- CdTl2Se2 (space group P-4m2, No. 115): r2SCAN+rVV10 average volume per atom 29 Å3/atom
- Mo2NbTa (space group P4/mmm, No. 123): DFT (PBEsol) mass density 11.86 g/cm3, average nearest-neighbor distance 2.766 Å, a-axis lattice constant 3.195 Å, unit-cell parameter c 6.387 Å, mean bond length between the Mo site and its 13 nearest neighbours 2.931 Å
- Ru3MoSi4 (space group P-6m2, No. 187): DFT (PBE) theoretical bandgap 0.0 eV
- BeRbP (space group Pmn2_1, No. 31): r2SCAN+rVV10 total magnetic moment per atom 0.0 Bohr magnetons per atom